Calculated properties

crystal, space group, method, vib. entropy (50 K) [J/(mol K)], vib. entropy (100 K) [J/(mol K)], vib. entropy (200 K) [J/(mol K)], vib. entropy (298 K) [J/(mol K)], vib. entropy (600 K) [J/(mol K)], vib. entropy (1000 K) [J/(mol K)]
Ti₃NbC₄, No. 65, r2SCAN meta-GGA, 2.4, 16.0, 62.4, 110.4, 224.0, 320.0
K₂IrF₆, No. 164, r2SCAN meta-GGA, 36.0, 99.0, 202.5, 276.3, 422.1, 533.7
KZn2(BO3)Br2, R32, r2SCAN meta-GGA, 47.7, 110.7, 203.4, 269.1, 402.3, 510.3
CsTiBr₃, No. 12, r2SCAN+U+rVV10, 50.0, 108.5, 184.5, 232.0, 318.0, 381.5
RbZn(HSeO3)2Cl, P2/c, r2SCAN meta-GGA, 43, 113, 225, 309, 489, 637
TiCrAs, P-62m, r2SCAN meta-GGA, 4.8, 21.6, 57.3, 83.4, 133.2, 170.7
Cu₂BeSnTe₄, No. 82, r2SCAN+rVV10, 48.8, 124.0, 232.8, 304.8, 439.2, 540.0
LaRhIrO₆, No. 163, r2SCAN meta-GGA, 18.0, 53.1, 124.2, 186.3, 321.3, 431.1
BaCa₂Zr₂O₇, No. 44, r2SCAN meta-GGA, 25, 78, 187, 276, 463, 611
AgMnSnS₄, No. 74, r2SCAN meta-GGA, 26.6, 74.9, 160.3, 221.2, 337.4, 425.6
In₂SiS₃, No. 2, r2SCAN+rVV10, 47.4, 100.2, 174.6, 225.6, 324.0, 399.0
Cs₂PdI₂Br₄, No. 139, r2SCAN+rVV10, 115.2, 232.2, 373.5, 459.9, 615.6, 729.9
BaCaS₂, No. 166, r2SCAN+rVV10, 12.8, 44.4, 97.6, 134.4, 202.0, 252.4
ScAlTeO₆, No. 163, r2SCAN meta-GGA, 3.6, 20.7, 72.9, 126.9, 253.8, 361.8
UPtGa, No. 189, r2SCAN meta-GGA, 19.2, 53.1, 98.7, 127.5, 179.1, 217.2
Y₂VO₄(PO₄), No. 119, r2SCAN meta-GGA, 10, 47, 134, 210, 378, 520